{"formula": "Pb4Se5Sn", "sg": "R-3m", "xc": "SevenNet-l3i5 (machine-learned potential)", "volume of the unit cell (hexagonal axes) [Å³]": 889.2, "number of formula units Z": 3, "volume per atom [Å³]": 29.64}
{"formula": "Sc2Nb3Si3", "sg": "Cmcm", "xc": "r2SCAN", "unit-cell volume [Å³]": 554.2, "number of formula units Z": 4, "volume per atom [Å³]": 17.32}
{"formula": "barium metal", "sg": "Im-3m", "xc": "PBEsol+SOC", "unit cell volume (2 atoms) [Å³]": 116.0}
{"formula": "GeLaO4Y", "sg": "I4mm", "xc": "SevenNet-0 (machine-learned potential)", "conventional cell volume (14 atoms) [Å³]": 199.5, "volume per atom [Å³]": 14.25}
{"formula": "C5H7F2N5", "sg": "Pnma", "xc": "rVV10", "unit-cell volume (Z = 4) [Å³]": 674.7}
{"formula": "Pb3SSe2", "sg": "C2/c", "xc": "LDA", "unit cell volume [Å³]": 628.7, "number of atoms in the cell": 24}
{"formula": "InGaS2", "sg": "C2/c", "xc": "PBEsol", "unit cell volume [Å³]": 370.4, "number of formula units Z": 4, "volume per atom [Å³]": 23.15}
{"formula": "AlGaN2", "sg": "P3m1", "xc": "PBE", "volume of the conventional unit cell (8 atoms) [Å³]": 89.57, "volume per atom [Å³]": 11.20}